Formula  Space group  Functional  Remark  Result
CoMo$_{5}$Nb$_{6}$  #71  r2SCAN  metallic, and in good metals electrons carry most of the heat  bulk over shear modulus 2.52; longitudinal sound speed 5.96 km/s; transverse sound speed 3.04 km/s; mean sound speed 3.40 km/s; Debye temperature 399 K; minimum lattice thermal conductivity 1.0 W/(m K)
Al8Ge  I4/mmm  r2SCAN  -  nearest neighbours (Al–Al) 2.80 Å; nearest neighbours (Al–Ge) 2.84 Å
In4AlN2Sb3  R3m  HSE12s  -  volume 24.9 Å³ per atom
La2AuAlTe5  Cmc21  r2SCAN+rVV10  -  electron mass (along a) 0.33 m_e; electron mass (along b) 0.50 m_e; electron mass (along c) 0.55 m_e